[MACE-MPA-0 (machine-learned potential)] LuScTa2O8 in No. 5: volume of the unit cell = 280.2 Å³, number of atoms in the cell = 24
[HSE03+SOC] CoPdSn2 in No. 164: volume of the unit cell = 72.82 Å³, number of atoms in the cell = 4, volume per atom = 18.20 Å³
[r²SCAN+rVV10] TlYTe2 in R-3m: volume of the unit cell (hexagonal axes) = 411.1 Å³, number of atoms in the cell = 12, volume per atom = 34.26 Å³
[MACE-MPA-0 (machine-learned potential)] TiSnGe4Si2O16 in No. 25: volume of the unit cell = 233.5 Å³, number of formula units Z = 1
[PET-MAD-S 1.6 (machine-learned potential)] Y6Cu2AlIn3 in No. 107: volume of the unit cell = 579.7 Å³, number of formula units Z = 2
[r²SCAN] YPd6Zn5 in No. 65: volume of the unit cell (24 atoms) = 362.4 Å³
[r²SCAN+rVV10] Cs3Au2Cl in No. 63: volume of the unit cell = 930.2 Å³, number of formula units Z = 4
[PET-OMat-S (machine-learned potential)] Sn2GePb in P3m1: volume of the unit cell = 140.2 Å³, number of atoms in the cell = 4
[BLYP] foordite SnNb2O6: volume of the unit cell = 504.0 Å³, number of formula units Z = 4
[rev-vdW-DF2] InB3N4 in No. 12: volume of the unit cell (32 atoms) = 335.4 Å³
[PBE+D3(BJ)] W4SSe7 in No. 156: volume of the unit cell = 234.5 Å³, number of formula units Z = 1
[r²SCAN] TiCr2Ir3 in No. 65: volume of the unit cell (Z = 2) = 168.5 Å³
[HSE06] Cs3SeO4F in No. 215: volume of the unit cell (Z = 1) = 226.3 Å³
[PET-OMAD-S (machine-learned potential)] Hg5Se2Te3 in No. 119: volume of the unit cell = 645.5 Å³, number of formula units Z = 2
[r²SCAN] RbInGa2 in No. 44: volume of the unit cell = 675.6 Å³, number of formula units Z = 6
[r²SCAN] Sc2AuZnSi2 in No. 187: volume of the unit cell = 104.5 Å³, number of formula units Z = 1
[WC] SrP in C2/m: volume of the unit cell = 479.1 Å³, number of atoms in the cell = 16, volume per atom = 29.94 Å³
[GFN1-xTB (tight binding)] W6Ag in No. 69: volume of the unit cell = 487.6 Å³, number of formula units Z = 4, volume per atom = 17.42 Å³
[PET-OMat-S (machine-learned potential)] Hg2ZnCdS4 in Cm: volume of the unit cell (16 atoms) = 398.7 Å³, volume per atom = 24.92 Å³
[r²SCAN] MgZnSi2O6 in No. 14: volume of the unit cell = 421.2 Å³, number of formula units Z = 4
[r²SCAN] Mn6Fe2Co in No. 11: volume of the unit cell (18 atoms) = 234.2 Å³
[r²SCAN+rVV10] Rb2NaGdCl6 in P21/c: volume of the unit cell (20 atoms) = 584.8 Å³
[WC] α-Cr (remark: doubtful): volume of the unit cell = 22.38 Å³, number of atoms in the cell = 2, volume per atom = 11.19 Å³
[GGA-PBEsol] wurtzite CdO in P63mc: volume of the unit cell (Z = 2) = 65.17 Å³, volume per atom = 16.29 Å³